Simulation summary

According to DFT-r2SCAN, zinc-blende aluminum phosphide has a hole Fröhlich coupling constant of 0.40 and an electron Fröhlich coupling constant of 0.27.
According to r²SCAN+rVV10 shifted to the HSE06 gap, P₂Se₃ (diphosphorus triselenide) (P2₁/c) has a calculated offset of the absorption onset above the band gap of 0.18 eV, a direct absorption onset at α = 10 μm⁻¹ of 2.80 eV, a direct absorption coefficient at 589 nm of 0.00 per μm and an ideal solar cell efficiency for a 0.5 μm thick absorber with direct absorption only of 8.9 %.
At the r²SCAN+rVV10 shifted to the HSE06 gap level, Cs₃YAc₂S₆ (C2/m) shows a direct absorption onset at α = 1 μm⁻¹ of 3.58 eV, a calculated offset of the absorption onset above the band gap of 0.16 eV, a direct absorption onset at α = 10 μm⁻¹ of 3.85 eV, a direct absorption coefficient at 589 nm of 0.00 per μm and an ideal solar cell efficiency for a 0.5 μm thick absorber with direct absorption only of 0.9 %.
According to r²SCAN+rVV10, C₁₁H₁₁ClN₂O (P2₁) has a conduction-band effective mass at 9° from [101̄] of 4.7 m0, an effective electron mass in the b direction of 20 m0 and a conduction-band effective mass at 22° from [101] of 27 m0.
According to DFT-r2SCAN, ZrPdP (Pnma) has an elastic tensor component C11 of 243 GPa, an elastic tensor component C12 of 145 GPa, an elastic tensor component C13 of 113 GPa, an elastic tensor component C22 of 262 GPa, an elastic tensor component C23 of 144 GPa and an elastic tensor component C33 of 280 GPa.
According to DFT-r2SCAN, Co₃As (Cmcm) has a real part of the dielectric constant at a wavelength of 633 nm of -7.4 and an ε_2 at 633 nm of 23.
According to BEEF-vdW, YHfPt₄Ga₂ (P6̄m2) has an average DOS within approximately ±0.2 eV of the Fermi level of 0.510 states/eV per atom.
According to DFT-r2SCAN, La₂RhIr₃Si₄ (P4̄m2) has an interband part of Im ε(ω) at a photon energy of 0.5 eV of 24, an interband part of Im ε(ω) at a photon energy of 0.75 eV of 28, an interband part of Im ε(ω) at a photon energy of 1 eV of 26, an interband part of Im ε(ω) at a photon energy of 1.25 eV of 18, an interband part of Im ε(ω) at a photon energy of 1.5 eV of 15 and an interband part of Im ε(ω) at a photon energy of 2 eV of 15.
At the DFT-r2SCAN level, Ta₃WB₄ (Pm) shows a real part of the dielectric constant at a wavelength of 633 nm of 1.3 and an ε_2 at 633 nm of 20.
According to DFT-r2SCAN, CuV₂Te₂O₁₀ (P1̄) has a spacing between the uppermost valence band and the next one of like spin of 0.18 eV.
At the DFT-HSE06 level, Se substituting for O in O₀.₆₆₆₇Si₀.₃₃₃₃ glass (remark: this method failed its lab check; a learned potential made the glass; HSE06 spreads holes too much in silica; often metastable) shows a standard deviation of the (0/-1) charge transition level above the VBM across sites of 0.25 eV.
According to DFT-r2SCAN, LaSc2Ag2Sn2 (R-3m) has a minimum scandium–silver bond distance d_min of 2.81 Å, a minimum silver–tin bond distance d_min of 2.88 Å and a minimum lanthanum–tin bond distance d_min of 3.37 Å.
According to DFT-r2SCAN, LaRuAsO (P4/nmm) has an interband part of Im ε(ω) at a photon energy of 0.5 eV of 1.8, an interband part of Im ε(ω) at a photon energy of 0.75 eV of 4.4, an interband part of Im ε(ω) at a photon energy of 1 eV of 4.1, an interband part of Im ε(ω) at a photon energy of 1.25 eV of 4.5, an interband part of Im ε(ω) at a photon energy of 1.5 eV of 4.5 and an interband part of Im ε(ω) at a photon energy of 2 eV of 22.
At the r²SCAN+rVV10 level, C₆H₄CdNO₅P (P2₁/c) shows a m_e* of 6.80 m0.
At the the Bethe-Salpeter equation (on r²SCAN's bands) level, Mg3Zn12SnS16 (I-43m) shows a S_1 exciton binding energy (BSE) of 0.229 eV.
According to optB86b-vdW, NbPt (Pmma) (+1.6% uniaxial strain along [001]) has a wavenumber of the lowest-lying optical phonon at the Brillouin zone centre (negative if imaginary) of 90.12 cm-1.